First-principles data

MgAu₂Al (Cm); GGA-PBEsol; lowest q = 0 optical phonon frequency ν_opt (minus sign if imaginary): 71.45 cm-1; e-ph coupling constant: 0.358; conduction-electron mean free path at room temperature: 13.83 nm
ordered Ga₀.₃₇₅Al₀.₆₂₅P (R3m); r²SCAN; lowest q = 0 optical phonon frequency ν_opt (minus sign if imaginary): 45.88 cm-1; orientation-averaged phonon thermal conductivity at room temperature: 44.88 W/mK; κ_lat ⊥ c at room temperature: 52.77 W/mK; lattice contribution to the c-axis thermal conductivity at room temperature: 29.11 W/mK; average lattice thermal conductivity of the isotopically pure crystal at room temperature: 45.78 W/mK
wurtzite AlP (P63mc), at 3 GPa; GGA-PBEsol; lowest q = 0 optical phonon frequency ν_opt (minus sign if imaginary): 92.59 cm-1; orientation-averaged phonon thermal conductivity at room temperature: 73.08 W/mK; κ_lat ⊥ c at room temperature: 72.62 W/mK; lattice contribution to the c-axis thermal conductivity at room temperature: 74.02 W/mK; average lattice thermal conductivity of the isotopically pure crystal at room temperature: 73.08 W/mK [experiment: AlP (F-43m) at ambient pressure: thermal conductivity 90 W/(m K) (300 K); AlP (zincblende, F-43m) at ambient pressure: thermal conductivity 90 W/(m K) (298 K)]
Na3Br2Cl (Cmcm); SevenNet-l3i5 (machine-learned potential); lowest q = 0 optical phonon frequency ν_opt (minus sign if imaginary): 63.08 cm-1